* TaSn$_2$/AlN(10$\bar{1}$0) metal-semiconductor junction: r2SCAN interface energy per unit area 2.10 J/m²